## Li3Mg (Pm-3m), using the MgGa3 cell parameters
DFT-r2SCAN results
density of states within about 0.2 eV of the Fermi energy: 0.415 states/eV per atom

## TiN(100) grown on PtP2(100)
r2SCAN+rVV10 results
remark: this method failed a lab check: work of separation
work of separation: 2.31 J m⁻²

## GaSb/InAlAs (In fraction 0.125) heterostructure, (001) orientation, at the in-plane lattice constant of In0.5625Al0.4375As
HSE06+SOC results
CBO (In0.125Al0.875As − GaSb): -0.196 eV
VBO (GaSb − In0.125Al0.875As): 1.19 eV
calculated energy gap of GaSb: 0.661 eV
calculated energy gap of In0.125Al0.875As: 1.65 eV

## Ni2PbTl3F9 (P-3m1)
r2SCAN+U results
formation energy: -2.20 eV per atom